Calculated properties

formula & space group & functional & remark & total magnetic moment [μB per formula unit] \\
\hline
hexagonal CuO$_3$Y & P6$_3$/mmc, hexagonal & r²SCAN+rVV10 & - & 0.00 \\
La3U2O10 & P1 & r²SCAN+U & - & 1.00 \\
orthorhombic Pt$_2$U & Cmcm, orthorhombic & r2SCAN & - & 0.00 \\
hexagonal Cu$_3$LiMg$_2$ & P6$_3$/mmc, hexagonal & r2SCAN & - & 0.00 \\
rock-salt europium selenide & - & rev-vdW-DF2 & - & 6.97 \\
Mg2Co2O(OH)7 & P1 & r2SCAN & - & 0.00 \\
monoclinic InO$_{64}$Sc$_{15}$Ta$_{16}$ & C2, monoclinic & r2SCAN & - & 0.00 \\
monoclinic AlIn$_7$S$_8$ & Pm, monoclinic & r²SCAN+rVV10 & - & 0.00 \\
Na3Pt4B2 & Amm2 & PBEsol & - & 0.00 \\
tetragonal CoMgMo & P4/nmm, tetragonal & r2SCAN & - & 1.72 \\
tetragonal KN$_2$ & I4/mmm, tetragonal & r2SCAN & the magnetic order is undecided & 0.55 \\
Sm2Co15Ga2 & R-3m & r2SCAN & 4f moments left out & 23.81 \\
tetragonal CeScSi & I4/mmm, tetragonal & HSE06 & - & 1.93 \\
cubic GeMg$_2$Ru & F-43m, cubic & r2SCAN & - & 0.00 \\
hexagonal O$_4$Se$_2$W$_3$ & P6$_3$/m, hexagonal & r²SCAN+rVV10 & - & 0.00 \\
trigonal CoIn$_2$Ni$_2$ & P-3m1, trigonal & SOGGA11 & another spin order may be lower & 2.12 \\
orthorhombic AgCs$_2$NiO$_4$ & Amm2, orthorhombic & r²SCAN+U & - & 0.00 \\
cubic C$_5$Fe$_{12}$Mo$_{12}$ & F-43m, cubic & r2SCAN & - & 30.87 \\
Hg3AsO4 & P21/c & r²SCAN+rVV10 & - & 0.00 \\
InGaSe2 & Pm & r²SCAN+rVV10 & - & 0.00 \\
monoclinic NaO$_8$Se$_2$V & C2/m, monoclinic & PBE+U & - & 0.00 \\
Mg2Pd6Si & Fm-3m & r2SCAN & - & 0.00 \\
monoclinic CaClFeO$_2$ & C2/m, monoclinic & PBE & - & 0.00 \\
orthorhombic AuCa$_2$La & Cmcm, orthorhombic & r2SCAN & - & 0.21 \\
monoclinic ClO$_4$TaTh & C2/m, monoclinic & r2SCAN & - & 0.00 \\
tetragonal MgH$_2$ (magnesium hydride) & I4$_1$/amd, tetragonal & r2SCAN & - & 0.00 \\
SrV2F6 & C2/m & r2SCAN & - & 0.00 \\
triclinic (C$_6$H$_2$O$_2$Cl$_2$)(Br$_2$) & P-1, triclinic & r2SCAN & - & 0.00 \\
orthorhombic HfN$_4$Os & Cmcm, orthorhombic & r²SCAN+rVV10 & - & 0.00 \\
La2CuGaSi & C2/m & r2SCAN & - & 0.42 \\
tetragonal HfMoRu & P4mm, tetragonal & r2SCAN & - & 0.00 \\
monoclinic NbO$_6$TiV & C2/m, monoclinic & r2SCAN & - & 0.00 \\